First-principles data

compound	space group	functional	remark	total spin moment [μB/formula unit]
C6H7O2N3	P2_12_12_1, no. 19	r²SCAN+D4	-	0.00
DyAgSn	P6_3mc, no. 186	GGA-PBEsol	doubtful: the run may have ended in a false, metastable or unconverged electronic or spin state; other calculations of this phase find no net moment	4.79
brownmillerite Sr2In2O5	Ima2	GGA-PBEsol	-	0.00
RhSiP	F-43m, no. 216	GGA-PBEsol	-	0.00
WAl12	Im-3, no. 204	r²SCAN	-	0.00
CeCrN2	P21/c	r²SCAN	-	0.00
RhVS3	Pna2_1, no. 33	r²SCAN+rVV10	-	2.0
Ca2YSe3	P-3m1, no. 164	r²SCAN+rVV10	-	0.00